Calculated properties

When Ti<sub>4</sub>ZnAl<sub>3</sub> intermetallic (P4/mmm) is calculated with r²SCAN, the unit-cell volume (Z = 1) is 127.5 Å³.
We ran AM05 on MgZnAl intermetallic (F-43m) and found that its unit-cell volume (12 atoms) is 229.1 Å³.
We ran B3LYP on A15 GeNb<sub>3</sub> and found that its unit-cell volume is 139.6 Å³, its number of atoms in the cell is 8 and its volume per atom is 17.45 Å³.
We ran r2SCAN-L on AgCrRh<sub>2</sub> intermetallic (P4/mmm) and found that its unit-cell volume is 57.18 Å³ and its number of atoms in the cell is 4.
We ran r²SCAN on O<sub>11</sub>P<sub>2</sub>Si<sub>2</sub>Zn<sub>2</sub> (C2) and found that its unit-cell volume (34 atoms) is 485.2 Å³.
We ran GGA-PBEsol on TlCuCdS2 (P2/c) and found that its unit-cell volume is 238.1 Å³ and its number of formula units Z is 2.
When BaAu<sub>5</sub> intermetallic (P6/mmm) is calculated with DFT-LDA, the unit-cell volume (6 atoms) is 124.9 Å³.
We ran MACE-MPA-0 (machine-learned potential) on RuFe<sub>2</sub> intermetallic (Fmmm) and found that its unit-cell volume is 154.8 Å³ and its number of formula units Z is 4.